Simulation summary

crystal	space group	method	result
FeAlB	Cmcm	r²SCAN	cell volume (12 atoms) 120.6 Å³
Mg2Zn2TeSe3	R3m	PBEsol	cell volume (hexagonal axes) 617.4 Å³; number of formula units Z 3
RhPdAl2	Pmma	r²SCAN	cell volume (8 atoms) 109.8 Å³
WCu4	R-3m	EAM (force field)	cell volume (hexagonal axes) 204.1 Å³; number of atoms in the cell 15; volume per atom 13.61 Å³